## Er4Si3 (I-43d, No. 220)
HSE06 hybrid DFT results
thermal-conductivity-weighted median phonon mean free path at 300 K from HSE06 BTE calculations: 62.7 nm
HSE06-BTE ratio of four-phonon to total scattering for heat-conducting modes at T = 300 K: 7.6 %